DFT results

Cu2S3Sn (Cmc2_1) | PET-MAD-S 1.6 (machine-learned potential) | conventional cell volume (Z = 4): 480.2 Å³
Ca2Rh3Pt (R-3m) | r2SCAN | cell volume (hexagonal axes): 321.9 Å³ | number of formula units Z: 3 | volume per atom: 17.88 Å³